Computed values

compound & space group & theory & result \\
\hline
cubic ordered K2Se0.25S0.75 & Pm-3m & PBE & cell volume (12 atoms) 428.4 Å³; volume per atom 35.70 Å³ \\
orthorhombic NaAuS2 & Pmmm & TPSS & cell volume (4 atoms) 94.55 Å³ \\